First-principles data

DFT (r2SCAN) predicts that monoclinic Ag3NiAl2 [#12] has a mean distance from the Al site to its 12 nearest neighbours of 2.867 Å.